[r²SCAN+rVV10 with HSE06 band edges] tetraindium triselenide (In₄Se₃) [Pnnm], substitutional iodine impurity at the selenium site (I_Se), site 4g at 0.36 0.77 0, in the growth that favours it most: defect formation energy ΔHD,q (q = +1, EF = EV) = -0.07 eV, defect formation energy ΔHD,q (q = 0, EF = EV) = 0.52 eV
[r²SCAN with HSE06 band edges] ZnSn₂O₅ [Cmcm], zinc antisite on the tin site (Zn_Sn), in the growth that favours it most (remark: further charges may be stable): defect formation energy ΔHD,q (q = +2, EF = EV) = 4.03 eV, defect formation energy ΔHD,q (q = 0, EF = EV) = 3.44 eV, defect formation energy ΔHD,q (q = -1, EF = EV) = 3.58 eV, defect formation energy ΔHD,q (q = -2, EF = EV) = 5.34 eV
[r²SCAN with HSE06 band edges] CaInF₅ [C2/c], fluorine vacancy (V_F), site 8f at 0.24 0.03 0.63, in the growth that favours it most (remark: further charges may be stable): defect formation energy ΔHD,q (q = +1, EF = EV) = -4.01 eV, defect formation energy ΔHD,q (q = 0, EF = EV) = 1.52 eV, defect formation energy ΔHD,q (q = -1, EF = EV) = 7.30 eV
[r²SCAN with HSE06 band edges] cesium scandium double molybdate (CsScMo₂O₈) [P3̄m1], oxygen self-interstitial (Oᵢ), in the growth that favours it most: defect formation energy ΔHD,q (q = 0, EF = EV) = 2.31 eV, defect formation energy ΔHD,q (q = -1, EF = EV) = 5.65 eV, defect formation energy ΔHD,q (q = -2, EF = EV) = 9.16 eV